crystal; space group; case; functional; remark; result; measured
B2 MnNi; Pm-3m; -; r2SCAN, from the Fermi surface; -; average plasma frequency 6.34 eV; -
trigonal NaMgAuF6; P312; -; vdW-DF-C09; doubtful: the cells may be in different spin or electronic states, so their differences needn't come from the stated change; lowest ω_opt(Γ) (< 0 if imaginary) -70.64 cm-1; -
YCr0.75P0.25O4; I4122; random alloy; r2SCAN+U; -; "mixing energy 3.3 meV per atom; ΔH_mix/[x(1 − x)] 0.107 eV per shared site; spin magnetisation per atom 0.12 μB/atom; density ρ 4.29 g cm⁻³; volume expansion relative to Vegard's rule 0.1 %"; -
monoclinic PdTiTe2; P21/c; -; r2SCAN+rVV10; -; "per-atom electron population of the occupied Pd(4d) states 9.3; palladium 4d band centre (filled states only, Fermi level at zero) -3.55 eV; per-atom electron population of the occupied Ti(3d) states 2.8; titanium 3d band centre (filled states only, Fermi level at zero) -2.12 eV; per-atom electron population of the occupied Te(5s) states 1.8; tellurium 5s band centre (filled states only, Fermi level at zero) -11.42 eV"; -
rhombohedral CaNiCuAl; R3m; -; r2SCAN; -; "Ni–Al nearest-neighbor distance 2.42 Å; Cu–Al nearest-neighbor distance 2.45 Å; Ca–Ni nearest-neighbor distance 2.79 Å"; -
monoclinic Cu3Ag; C2/m; -; r2SCAN; -; "reflectivity (450 nm) 56 %; reflectivity (550 nm) 67 %; reflectivity (633 nm) 75 %; reflectivity (650 nm) 79 %"; -
tetragonal V2MoPt; P4/mmm; -; r2SCAN; -; "average V Bader charge 1.00 e; average Mo Bader charge -0.27 e; average Pt Bader charge -1.74 e"; -
Cu2HgPbS4; I-42m; at 2 GPa; r2SCAN; -; "cell length a 5.574 Å; c-axis lattice parameter 11.11 Å; density ρ 6.380 g cm⁻³; average distance from each atom to its closest neighbor 2.348 Å; d_min(S–first shell) 2.276 Å; longest S–X distance (X = first-shell neighbor) 2.579 Å"; -
CaAu2; Imma; (121) surface; r2SCAN; -; electron work function 3.54 eV; -
monoclinic magnesium phosphide (Mg3P2); C2/m; -2.4% biaxial strain parallel to (001); r2SCAN; -; calculated lowest direct bandgap 2.354 eV; unstrained Mg3P2 (Ia-3): band gap = 1.6 eV (approximate value)
hexagonal Zr3Ti3Sn2Si; P-62m; -; r2SCAN; -; "stiffness matrix element C11 215 GPa; stiffness matrix element C12 71.3 GPa; stiffness matrix element C13 92.8 GPa; stiffness matrix element C33 148 GPa; stiffness matrix element C44 91.2 GPa"; -
Hg3BeS4; I-42m; -; HSE06; -; "calculated minimum direct band gap 1.38 eV; calculated SOC-corrected band gap 1.37 eV"; -
bulk 2H-molybdenum disulfide; -; copper diffusing interstitially, 1+ charge state; RPA+ on HSE06's orbitals; "The program warned of gap_may_close; this method missed its lab check"; E_mig (within the (0 0 1) plane) 0.35 eV; -
tetragonal LiAlGe2As4; I-4; -; r2SCAN+rVV10; -; calculated VBM–CBM gap 0.96 eV; -
hexagonal sodium bismuthide; P63/mmc; -; r2SCAN+rVV10; -; "effective mass of holes in the a–b plane 0.96 m₀; hole eff. mass (c direction) 3.3 m₀"; -
Cr2WO6; P-31m; (10-12) surface; r2SCAN; -; E_surf 1.77 J m-2; -
trigonal K3Hg2CdF9; P-3m1; -; r2SCAN; -; "per-atom electron population of the occupied F(2p) states 5.8; centroid of the occupied F 2p PDOS (E_VBM = 0) -2.81 eV"; -
monoclinic LaTiSiO5; C2/c; -; r2SCAN+U; -; "Pugh's ductility index (B/G) 2.85; longitudinal speed of sound 6.52 km/s; speed of sound (transverse waves) 3.18 km/s; Debye velocity 3.58 km/s; θ_Debye 459 K; theoretical minimum κL 1.3 W/mK"; -
tetragonal Hf3TaZn2; P4/mmm; -; r2SCAN; -; "Hf 5d PDOS at EF (states/eV/Hf atom) 0.80; Ta 5d PDOS at EF (states/eV/Ta atom) 1.00; Zn 3d PDOS at EF (states/eV/Zn atom) 0.015"; -
orthorhombic Y6Fe2Pd; Immm; -; r2SCAN; -; "per-atom electron population of the occupied Y(4d) states 2.1; yttrium 4d band centre (filled states only, Fermi level at zero) -1.41 eV; per-atom electron population of the occupied Fe(3d) states 6.8; iron 3d band centre (filled states only, Fermi level at zero) -2.22 eV; per-atom electron population of the occupied Pd(4d) states 9.3; palladium 4d band centre (filled states only, Fermi level at zero) -3.20 eV"; -
hexagonal KLuO2; P63/mmc; in the unit cell of KYO2; r2SCAN; -; "lowest ω_opt(Γ) (< 0 if imaginary) 38.01 cm-1; ⟨ε∞⟩ 3.404; directionally averaged long-wavelength refractive index 1.845; Δn (ne − no) -0.151"; -
trigonal Tl3Cu2CdF9; P-3m1; -; HSE06; -; calculated minimum direct band gap 3.25 eV; -
orthorhombic Ba5CaSi2O2; Imm2; -; PBEsol+D3(BJ); doubtful: it includes the strain energy of another functional's geometry; mixing enthalpy with respect to Imma Ca3SiO and Imma Ba3SiO 34.51 meV per atom; -
rhombohedral ordered Mg0.4Zn0.6Se; R3m; -; PET-MAD-S 1.6 (machine-learned potential); -; E_f -1.10 eV per atom; -
A15 V3Au; -; -; r2SCAN; -; "EFG Vzz (V) -0.24 ×10²¹ V/m²; η of the EFG at V 0.59; magnitude of the V quadrupole coupling constant 0.306 MHz; frequency of the uppermost V NQR line 0.063 MHz"; -
thoreaulite (SnTa2O6); -; free carriers (electrons); HSE06+SOC; -; "thermopower at 600 K for a doping level of 1e+18 cm⁻³ -760 μV/K; thermopower at 600 K for a doping level of 1e+19 cm⁻³ -561 μV/K; thermopower at 600 K for a doping level of 1e+20 cm⁻³ -362 μV/K; thermopower at 600 K for a doping level of 1e+21 cm⁻³ -160 μV/K"; -
C2H9N5S7; P-1; -; rVV10; -; "Voigt–Reuss–Hill shear modulus 4.60 GPa; Young's modulus (Voigt–Reuss–Hill average) 12.59 GPa; polycrystalline Poisson's ratio ν (Hill average) 0.368"; -
orthorhombic MnFe3PtNi; Pmm2; under 7.5 GPa pressure; SOGGA; doubtful; "N(E) within ~0.2 eV of EF 0.963 states/eV per atom; electron spin polarization in an energy window around EF -12.39 %; largest local magnetic moment (spin contribution) 2.532 μB"; -
monoclinic K4N2Br3; C2/c; -; r2SCAN+rVV10; -; cell volume per atom 30.5 Å³ per atom; -
tetragonal Ca2RhPd3Ga4; P-4m2; -; r2SCAN; -; "EFG Vzz (Ca) 0.58 ×10²¹ V/m²; η of the EFG at Ca 0.59; magnitude of the Ca quadrupole coupling constant 0.572 MHz; frequency of the uppermost Ca NQR line 0.118 MHz; EFG Vzz (Rh) 4.20 ×10²¹ V/m²; η of the EFG at Rh 0.00"; -
tetragonal ordered Sr0.8Ca0.2S; I4/mmm; -; SevenNet-l3i5+D3(BJ) (machine-learned potential); -; "Voigt–Reuss–Hill shear modulus 30.09 GPa; Young's modulus (Voigt–Reuss–Hill average) 76.31 GPa; stiffness matrix element C11 92.44 GPa; stiffness matrix element C12 48.44 GPa; stiffness matrix element C13 23.16 GPa; stiffness matrix element C33 118.6 GPa"; -
orthorhombic BaLaAlO4; P212121; -; r2SCAN; -; specific heat c at T = 300 K 0.384 J g⁻¹ K⁻¹; -